DFT results

AlB2-type MnB2 [P6/mmm] was studied in DFT-PBE, where its total magnetic moment equals 0.00 μB/formula unit.
Within r2SCAN+rVV10, K$_2$FeGaO$_4$ [P1] is found to have a total magnetic moment per formula unit of 0.00 μB.
Within DFT-r2SCAN, Sr2TaSbO6 [C2/m] is found to have a magnetic moment per formula unit of 0.00 μB.
FeNiI$_4$ [C2/m] was studied in rev-vdW-DF2 (remark: another spin order may be lower), where its total magnetization equals 5.95 μB per formula unit.
Within r2SCAN+rVV10, Zr$_5$Te$_8$ [R-3m] is found to have a net magnetic moment of 0.00 μB/formula unit.
NbTc4Ge2 [P42/mnm] was studied in DFT-r2SCAN, where its magnetic moment per formula unit equals 0.00 μB.
Within BLYP, PrRu4P12 [Im-3] (remark: 4f moments left out) is found to have a net moment per formula unit of 0.00 μB.
VReSe$_4$ [P-6m2] was studied in PBE+D3(BJ) (remark: another spin order may be lower), where its magnetic moment equals 0.83 μB/formula unit.
Within DFT-r2SCAN, CaMnHf$_2$Se$_6$ [R-3m] (remark: the magnetic order is undecided) is found to have a total magnetization of 0.00 μB per formula unit.
Within DFT-PBE, RbOH·H$_2$O [Cmc2$_1$] is found to have a magnetic moment of 0.00 μB per formula unit.
Within r2SCAN+U, Li$_2$NiCr$_3$O$_8$ [R-3m] is found to have a total spin moment of 8.00 μB per formula unit.
BaNd$_2$NiO$_5$ [Immm] was studied in DFT-r2SCAN (remark: 4f moments left out), where its magnetic moment equals 0.00 μB per formula unit.
MnCo3Ga2 [P2/m] was studied in r2SCAN+rVV10 (remark: another spin order may be lower), where its net magnetisation per formula unit equals 5.54 μB.
Within DFT-r2SCAN, Cs5KTi2O7 [P-1] is found to have a net moment of 0.00 μB/formula unit.
trirutile NiTa$_2$O$_6$ was studied in r2SCAN+rVV10 (remark: in its own antiferromagnetic order), where its total spin moment equals 0.00 μB/formula unit.
Within DFT-PBE, Y6C3I7 [Cm] is found to have a net magnetic moment of 0.00 μB/formula unit.